formula, space group, system, theory, remark, result
CoAl6Ge2, P-6, -4.5% uniaxial strain along [11-20], DFT-PBEsol, -, volume 16.1 Å³ per atom
Zr6NbIn, Pm-3, -, DFT-r2SCAN, "metallic, and in good metals electrons carry most of the heat", bulk over shear modulus 3.12; longitudinal sound speed 4.52 km/s; transverse sound speed 2.14 km/s; mean sound speed 2.41 km/s; Debye temperature 255 K; minimum lattice thermal conductivity 0.62 W/(m K)
Mn3Fe2N3, I4/mmm, -, DFT-r2SCAN, -, bulk modulus 146 GPa
Mn2FeNi, Pmm2, at 4 GPa, DFT (LDA), -, lowest optical phonon at the zone centre (negative if imaginary) 154.5 cm⁻¹
AgNbS4, P1, -, DFT-r2SCAN, -, energy of formation -0.60 eV per atom
LiPF6, R-3, -, DFT-HSE06, -, calculated band gap 10.79 eV
monoclinic HfO2, P21/c, In on Hf's site next to Sn on Hf's site, DFT-r2SCAN, -, metastable transition level above valence band (-1/-2) 4.19 eV; metastable transition level above valence band (-2/-3) 3.73 eV
PtCrSnO6, P4_2nm, at 600 K, DFT-r2SCAN, -, median free path (heat carriers) 39 nm; median speed (heat carriers) 3.5 km/s; median lifetime (heat carriers) 9.2 ps
Cu2InGaTe4, I-4, -, r2SCAN+SOC, -, valence split off energy 0.54 eV; valence spin splitting 0.00 meV; valence spin splitting coefficient α 0.07 eV Å; conduction spin splitting 0.00 meV; conduction spin splitting coefficient α 0.11 eV Å
CaZn5O6, P31m, -, DFT-PBEsol, -, elastic Debye temperature 372.6 K
W3MoTe4Se4, P3m1, -, r2SCAN+rVV10, -, bulk over shear modulus 1.33; longitudinal sound speed 3.23 km/s; transverse sound speed 1.98 km/s; mean sound speed 2.19 km/s; Debye temperature 229 K; minimum lattice thermal conductivity 0.49 W/(m K)
NaSc2PS2, R-3m, -, DFT-HSE06, -, calculated least direct gap 2.22 eV
AlNbO4, Pnc2, -, DFT-r2SCAN, -, elastic constant (C44) 69.2 GPa; elastic constant (C55) 57.6 GPa; elastic constant (C66) 111 GPa
C14H14CdO8, P-1, -, r2SCAN+rVV10, -, calculated band gap 3.18 eV
ZrPtS3Te, P3m1, -, rVV10, without LO-TO splitting, top optical phonon 317 cm⁻¹
half-Heusler ScNiBi, F-43m, -, HSE06+SOC, -, undoped conductivity over relaxation time (300 K) 0.12 ×10¹⁸ per Ω m s; undoped conductivity over relaxation time (600 K) 1.7 ×10¹⁸ per Ω m s; undoped conductivity over relaxation time (900 K) 5.2 ×10¹⁸ per Ω m s